Calculated properties

MACE-MPA-0+D3(BJ) (machine-learned potential) gives Cl2IIn (C2/m) a unit cell volume of 592.6 Å³ and a number of formula units Z of 4.
r2SCAN+D3(BJ) gives zirconium titanium tin sulfide (ZrTiSnS6) (Cm) a unit cell volume of 394.0 Å³, a number of atoms in the cell of 18 and a volume per atom of 21.89 Å³.
r²SCAN gives ZrAu4 (I4/m) a unit-cell volume (10 atoms) of 180.4 Å³.
LDA predicts that niobium telluride (Nb3Te2) (I4/mmm) has a unit cell volume of 214.3 Å³ and a number of formula units Z of 2.
r2SCAN+rVV10 gives AsCrSe4Zr2 (P3m1) a cell volume V of 188.0 Å³, a number of atoms in the cell of 8 and a volume per atom of 23.50 Å³.
r²SCAN gives strontium silver oxide (Sr2Ag2O3) (Fdd2) a unit cell volume of 973.8 Å³ and a number of formula units Z of 8.
SevenNet-l3i5 (machine-learned potential) gives the Ni-Cu compound NiCu (P-6m2) a unit cell volume of 22.48 Å³ and a number of formula units Z of 1.
LDA predicts that AuAgSn2 (P-3m1) has a unit cell volume of 87.54 Å³ and a number of atoms in the cell of 4.
r²SCAN predicts that LaAgPb (P63mc) has a unit cell volume of 165.7 Å³, a number of atoms in the cell of 6 and a volume per atom of 27.62 Å³.
r²SCAN gives sodium nickel hydride (NaNiH2) (P4/mmm) a volume of the conventional unit cell (4 atoms) of 38.08 Å³.
GGA-PBEsol gives potassium lanthanum lead fluoride (KLaPbF6) (P3) a volume of the unit cell of 138.0 Å³ and a number of formula units Z of 1.
GGA-PBE gives Co3PtSi4 (R3) a volume of the unit cell (hexagonal axes, 24 atoms) of 285.1 Å³ and a volume per atom of 11.88 Å³.
r²SCAN predicts that ruthenium iridium telluride (RuIr2Te6) (C2/m) has a unit-cell volume of 432.5 Å³ and a number of formula units Z of 2.
r2SCAN+rVV10 gives Br2Cl4Pu (C2/m) a cell volume (Z = 2) of 428.7 Å³.
r2SCAN+rVV10 predicts that Al4AsGaN4 (I-4m2) has a cell volume V (Z = 2) of 248.6 Å³.
LAK gives CN3TiV3 (Pm-3m) a cell volume V of 73.47 Å³ and a number of atoms in the cell of 8.
GGA-PBEsol gives Ba2Mg2OP2 (I4/mmm) a unit cell volume (14 atoms) of 306.4 Å³.
PET-OMat-S (machine-learned potential) predicts that the W-Nb compound W3Nb5 (Cmm2) has a unit cell volume of 278.6 Å³ and a number of formula units Z of 2.
CHGNet 0.3.0 (machine-learned potential) gives Heusler CuNi2Sn a unit cell volume of 212.5 Å³ and a number of formula units Z of 4.
HSE gives Mg5Ag6Cd (Immm) a cell volume (24 atoms) of 444.3 Å³ and a volume per atom of 18.51 Å³.
r²SCAN predicts that vanadium aluminum nitride (V3AlN2) (P63/mmc) has a volume of the conventional unit cell of 127.5 Å³ and a number of atoms in the cell of 12.
GGA-PBEsol gives cobalt hafnium zirconium silicide (Co4HfZrSi4) (C2/m) a unit cell volume of 261.1 Å³, a number of formula units Z of 2 and a volume per atom of 13.05 Å³.
r²SCAN predicts that CoNiIrSi6 (Imm2) has a volume of the unit cell of 242.9 Å³ and a number of atoms in the cell of 18.
r²SCAN gives potassium sodium iridium oxide (K4Na2Ir2O7) (C2/m) a conventional cell volume (30 atoms) of 519.6 Å³ and a volume per atom of 17.32 Å³.
GGA-PBEsol gives K4CdCl6 (R-3c) a volume of the conventional unit cell (hexagonal axes, 66 atoms) of 1850 Å³.
GGA-PBE gives TiAl (Amm2) a conventional cell volume (12 atoms) of 196.9 Å³ and a volume per atom of 16.41 Å³.
HSE gives the Hf-Fe compound Hf3Fe (Pm-3n) (remark: not the ground state) a conventional cell volume (8 atoms) of 162.5 Å³.
r2SCAN+rVV10 gives Rb4SSe (R-3m) a unit cell volume (hexagonal axes) of 723.8 Å³ and a number of formula units Z of 3.
r²SCAN gives CaCoC2 (Amm2) a volume of the unit cell of 99.60 Å³ and a number of formula units Z of 2.
GGA-PBE predicts that PtNiGeSi (Pmn21) has a unit cell volume of 117.3 Å³, a number of formula units Z of 2 and a volume per atom of 14.67 Å³.
r²SCAN gives the Li-Zr-Co-Sn compound LiZrCoSn (F-43m) a volume of the unit cell of 245.6 Å³ and a number of formula units Z of 4.
r²SCAN predicts that copper indium aluminum oxide (Cu2InAlO4) (P-3m1) has a cell volume V of 94.01 Å³ and a number of atoms in the cell of 8.